{"compound": "NaCsSe", "space_group": "P4/nmm", "system": "negative charge carriers (e⁻)", "method": "r²SCAN+SOC", "highest power factor normalised by the relaxation time at 600 K with a Seebeck coefficient of magnitude no less than 100 microvolts per K [×10¹⁰ W/(m K² s)]": 14}